Simulation summary

compound	symmetry	system	functional	remark	result
InPtPd	P2_1/m	-	DFT (r2SCAN)	-	mean atoms-in-molecules (AIM) charge on Pd -0.24 e; mean atoms-in-molecules (AIM) charge on Pt -0.64 e; mean atoms-in-molecules (AIM) charge on In 0.88 e
Sn3Pd4YBa2	P-4m2	-	DFT (r2SCAN)	-	intensity reflection coefficient at 450 nm 41 %; intensity reflection coefficient at 550 nm 46 %; intensity reflection coefficient at 633 nm 50 %; intensity reflection coefficient at 650 nm 53 %
Cd2MgO3	Cc	-	DFT (r2SCAN)	-	linear pressure coefficient of Eg 7.8 meV/GPa; calculated band gap volume deformation potential -0.87 eV; calculated direct band gap deformation potential ∂Eg,dir/∂ln V -0.87 eV; bulk modulus (K) 112 GPa
WYN3	P2_1/m	-	DFT (r2SCAN)	without LO-TO splitting	highest-frequency Γ mode without LO–TO splitting 962 cm⁻¹
MgCa2O3	P-3m1	interstitial H atom	hybrid DFT (HSE06)	-	charge-state transition level (1+/1−) referenced to the VBM 4.00 eV; charge-state transition level (1+/1−) under the CBM 1.73 eV
Al22GdO34(001) surface	P-1	terminated by GdO2 over 2 Al, from the bulk band edges	hybrid DFT (HSE06)	-	surface electron affinity 1.8 eV
Ga2Au2Mg3	Cmmm	-	DFT (r2SCAN)	-	Au 5d orbital occupancy per atom 9.8; occupied Au 5d band centre relative to EF -5.08 eV; Ga 4s orbital occupancy per atom 1.3; occupied Ga 4s band centre relative to EF -6.59 eV; Ga 4p orbital occupancy per atom 2.7; occupied Ga 4p band centre relative to EF -3.75 eV
AgAsS	Pnma	-	r2SCAN with spin–orbit coupling	The undoped crystal's own electrons and holes change the coefficient by 10 μV/K or more up to 10¹⁸ per cm³ at 300 K, up to 10¹⁹ at 600 K and up to 10²⁰ at 900 K, and the second set's often at heavier doping and lower temperature too. Those values, of which some even have their sign reversed, hang on the gap, and on giving electrons and holes the same relaxation time. r2SCAN usually makes a gap too narrow. HSE06 gives these bands a gap of 0.60 eV	undoped thermopower S at 300 K with relaxation time inversely proportional to the DOS 95 μV K⁻¹; undoped thermopower S at 600 K with relaxation time inversely proportional to the DOS 49 μV K⁻¹; undoped thermopower S at 900 K with relaxation time inversely proportional to the DOS 21 μV K⁻¹
Zr2PbBa3O9	P-3m1	-	DFT (r2SCAN)	-	electron effective mass in the ab plane 0.74 m₀; me* along c 0.77 m₀
Na2CrCl2F2	P-1	-	hybrid DFT (HSE06)	-	calculated electronic band gap 3.8 eV
ZnCu4Sc5	P4/mmm	-	DFT (r2SCAN)	-	intensity reflection coefficient at 450 nm 34 %; intensity reflection coefficient at 550 nm 37 %; intensity reflection coefficient at 633 nm 44 %; intensity reflection coefficient at 650 nm 45 %
ZrHfCS	R3m	-	SevenNet-0 (machine-learned potential)	-	lowest zone-center optical phonon frequency (negative if imaginary) 121.2 cm⁻¹
AlGa4Ir	I4/mcm	-2.4% biaxial strain in the (001) plane	DFT (LDA)	-	calculated electronic band gap 0.0 eV
GaPtRuHf	I-4m2	99Ru Mössbauer spectrum	DFT (r2SCAN)	-	Ru Mössbauer shift δ (w.r.t. Ru metal) -0.45 mm/s; quadrupole coupling eQV_zz at the Ru site 0.26 mm/s; Vzz(Ru) 3.37 ×10²¹ V/m²; asymmetry parameter of the electric field gradient at Ru 0.00
Sn2Mg2KRb3	Pm	-	DFT (r2SCAN)	-	distance to the convex hull 2 meV/atom; cohesive energy Ec 1.86 eV/atom; density 2.85 g/cm³; formation energy with SOC -0.235 eV/atom
Ni2La3Ge4	C2/m	-	DFT (r2SCAN)	-	Vzz(Ni) 3.07 ×10²¹ V/m²; asymmetry parameter of the electric field gradient at Ni 0.74; abs(CQ) for Ni 12.0 MHz; maximum nickel nuclear quadrupole resonance (NQR) frequency 6.55 MHz
ordered MgSb0.25As1.75	P1	-	PET-OMat-S (machine-learned potential)	-	average volume per atom 29 Å^3/atom
tetragonal CoMg2H5(101) surface	-	terminated by Mg2H3 over 2 H, from the bulk band edges	hybrid DFT (HSE06)	-	surface electron affinity 2.1 eV
InSr3As3	Pnma	-	r2SCAN+rVV10	-	net magnetization 0.0 μB per atom
AlInPd2Mg4	P-6m2	-	DFT (r2SCAN)	-	spectral width of the hyperbolic regime 0.25 eV; average interband ε₂ between 800 and 2500 nm 16
layered CrLiO2	-	-	r2SCAN+U	-	Pugh's ratio B/G 1.59; vl 7.67 km s⁻¹; shear wave velocity 4.48 km s⁻¹; mean sound velocity vm 4.97 km s⁻¹; T_Debye 719 K; glass limit of κ_lat 2.2 W/m-K
Al3Ta2	Cmcm	at 20 GPa	DFT (PBEsol)	-	DOS within ~0.2 eV of EF 0.535 states/eV per atom
m = 4 monophosphate tungsten bronze W2O8P	-	-	r2SCAN+U	-	transport spin polarization Pt 100 %
β-Ga1.25Al0.75O3/β-Ga2O3 heterostructure, (001) orientation, at the in-plane lattice constant of β-Ga1.25Al0.75O3	-	-	a dielectric-dependent hybrid with spin–orbit coupling	-	conduction-band offset (β-Ga2O3 minus β-Ga1.25Al0.75O3) -0.687 eV; calculated bandgap of β-Ga1.25Al0.75O3 5.937 eV; calculated bandgap of β-Ga2O3 5.210 eV
Mo3C2	Fddd	-	DFT (r2SCAN)	-	density 8.96 g/cm³; formation energy with respect to competing phases 102 meV/atom; cohesive energy Ec 6.46 eV/atom; DOS(EF) 0.50 per eV per atom
NdTe2	P4/nmm	-	r2SCAN+rVV10	metallic, and in good metals electrons carry most of the heat	Pugh's ratio B/G 2.20; vl 3.71 km s⁻¹; shear wave velocity 1.97 km s⁻¹; mean sound velocity vm 2.21 km s⁻¹; T_Debye 210 K; glass limit of κ_lat 0.44 W/m-K
Ag4Mg8Y	I4/mmm	-	DFT (r2SCAN)	-	Y 4d orbital occupancy per atom 2.6; occupied Y 4d band centre relative to EF -1.23 eV; Ag 4d orbital occupancy per atom 9.9; occupied Ag 4d band centre relative to EF -5.27 eV
Zn3RhCa4	Pmm2	-	DFT (r2SCAN)	-	plasma frequency 3.58 eV; √⟨v_F²⟩ 4.77 ×10⁵ m/s; ρλ 19.9 ×10⁻¹⁶ Ω m²; smallest intraband plasma frequency 2.59 eV; max. plasma freq. 4.44 eV; ρλ product along the best axis 14.3 ×10⁻¹⁶ Ω m²
ZrSnS3	Pnma	Sn on Zr's site, in the growth that favours it most	r2SCAN+rVV10 with HSE06 band edges	-	formation energy at the VBM for charge state +2 1.20 eV; formation energy at the VBM for charge state 0 0.33 eV; formation energy at the VBM for charge state -1 1.56 eV; formation energy at the VBM for charge state -2 2.88 eV
MgZnGe	Pnma	-	DFT (r2SCAN)	-	interband ε2 at 0.5 eV 9.9; interband ε2 at 0.75 eV 6.1; interband ε2 at 1 eV 5.9; interband ε2 at 1.25 eV 7.1; interband ε2 at 1.5 eV 12; interband ε2 at 2 eV 31
Ni2Ge	P4/nmm	-	hybrid DFT (HSE06)	-	calculated electronic band gap 0.0 eV
CeAg2Ge2	I4/mmm	-	DFT (r2SCAN)	-	intensity reflection coefficient at 450 nm 47 %; intensity reflection coefficient at 550 nm 49 %; intensity reflection coefficient at 633 nm 52 %; intensity reflection coefficient at 650 nm 52 %